Calculated properties

Nd$_{2}$Zn$_{5}$Sn in Cmcm, #63 by DFT-r2SCAN -> ratio of absorption cross-section to particle volume for a small sphere suspended in water at wavelengths of 400 to 700 nm 13 μm²/μm³, ratio of absorption cross-section to particle volume for a small sphere suspended in water at wavelengths of 700 to 1350 nm 5.3 μm²/μm³
UCu$_{2}$Si$_{2}$ in I4/mmm, #139 by DFT-r2SCAN -> ratio of absorption cross-section to particle volume for a small sphere suspended in water at wavelengths of 400 to 700 nm 13 μm²/μm³, ratio of absorption cross-section to particle volume for a small sphere suspended in water at wavelengths of 700 to 1350 nm 5.3 μm²/μm³
Mo$_{2}$Ir$_{5}$Pd in Amm2, #38 by DFT-r2SCAN -> ratio of absorption cross-section to particle volume for a small sphere suspended in water at wavelengths of 400 to 700 nm 6.3 μm²/μm³, ratio of absorption cross-section to particle volume for a small sphere suspended in water at wavelengths of 700 to 1350 nm 3.1 μm²/μm³
PrGa$_{6}$ in P4/nbm, #125 by DFT-r2SCAN -> ratio of absorption cross-section to particle volume for a small sphere suspended in water at wavelengths of 400 to 700 nm 8.7 μm²/μm³, ratio of absorption cross-section to particle volume for a small sphere suspended in water at wavelengths of 700 to 1350 nm 2.7 μm²/μm³
Sr3In8 in Immm by DFT-r2SCAN -> ratio of absorption cross-section to particle volume for a small sphere suspended in water at wavelengths of 400 to 700 nm 15 μm²/μm³, ratio of absorption cross-section to particle volume for a small sphere suspended in water at wavelengths of 700 to 1350 nm 5.4 μm²/μm³
Ni$_{8}$AlSi$_{2}$ in Immm, #71 by DFT-r2SCAN -> ratio of absorption cross-section to particle volume for a small sphere suspended in water at wavelengths of 400 to 700 nm 23 μm²/μm³, ratio of absorption cross-section to particle volume for a small sphere suspended in water at wavelengths of 700 to 1350 nm 3.8 μm²/μm³
Cu$_{2}$AuGeSe$_{4}$ in I$\bar{4}$2m, #121 by DFT-r2SCAN -> ratio of absorption cross-section to particle volume for a small sphere suspended in water at wavelengths of 400 to 700 nm 12 μm²/μm³, ratio of absorption cross-section to particle volume for a small sphere suspended in water at wavelengths of 700 to 1350 nm 11 μm²/μm³
ScHf3 in P63/mmc by DFT-r2SCAN -> ratio of absorption cross-section to particle volume for a small sphere suspended in water at wavelengths of 400 to 700 nm 12 μm²/μm³, ratio of absorption cross-section to particle volume for a small sphere suspended in water at wavelengths of 700 to 1350 nm 5.3 μm²/μm³
Nb3AlC2 in P63/mmc by DFT-r2SCAN -> ratio of absorption cross-section to particle volume for a small sphere suspended in water at wavelengths of 400 to 700 nm 11 μm²/μm³, ratio of absorption cross-section to particle volume for a small sphere suspended in water at wavelengths of 700 to 1350 nm 2.9 μm²/μm³
TiIrP in Pnma by DFT-r2SCAN -> ratio of absorption cross-section to particle volume for a small sphere suspended in water at wavelengths of 400 to 700 nm 11 μm²/μm³, ratio of absorption cross-section to particle volume for a small sphere suspended in water at wavelengths of 700 to 1350 nm 2.9 μm²/μm³
Sr$_{2}$MgAg$_{2}$ in P4/mbm, #127 by DFT-r2SCAN -> ratio of absorption cross-section to particle volume for a small sphere suspended in water at wavelengths of 400 to 700 nm 41 μm²/μm³, ratio of absorption cross-section to particle volume for a small sphere suspended in water at wavelengths of 700 to 1350 nm 4.7 μm²/μm³
TiNbCu$_{2}$Sn$_{4}$ in P4mm, #99 by DFT-r2SCAN -> ratio of absorption cross-section to particle volume for a small sphere suspended in water at wavelengths of 400 to 700 nm 10 μm²/μm³, ratio of absorption cross-section to particle volume for a small sphere suspended in water at wavelengths of 700 to 1350 nm 3.1 μm²/μm³
Nb2PdSi2 in C2/m by DFT-r2SCAN -> ratio of absorption cross-section to particle volume for a small sphere suspended in water at wavelengths of 400 to 700 nm 13 μm²/μm³, ratio of absorption cross-section to particle volume for a small sphere suspended in water at wavelengths of 700 to 1350 nm 4.4 μm²/μm³
Ca$_{6}$Al$_{2}$Sb in Immm, #71 by DFT-r2SCAN -> ratio of absorption cross-section to particle volume for a small sphere suspended in water at wavelengths of 400 to 700 nm 27 μm²/μm³, ratio of absorption cross-section to particle volume for a small sphere suspended in water at wavelengths of 700 to 1350 nm 8.3 μm²/μm³
TaNiCuAl in F$\bar{4}$3m, #216 by DFT-r2SCAN -> ratio of absorption cross-section to particle volume for a small sphere suspended in water at wavelengths of 400 to 700 nm 13 μm²/μm³, ratio of absorption cross-section to particle volume for a small sphere suspended in water at wavelengths of 700 to 1350 nm 5.9 μm²/μm³
B2 ScCo by DFT-r2SCAN -> ratio of absorption cross-section to particle volume for a small sphere suspended in water at wavelengths of 400 to 700 nm 13 μm²/μm³, ratio of absorption cross-section to particle volume for a small sphere suspended in water at wavelengths of 700 to 1350 nm 4.6 μm²/μm³